formula, space group, functional, O a-axis RMS displacement at 298 K [Å], rms displacement of O along the b axis at 298 K [Å], u_rms of O along c at 298 K [Å]
CdBeO₂, Pna2₁, r²SCAN, 0.081, 0.076, 0.079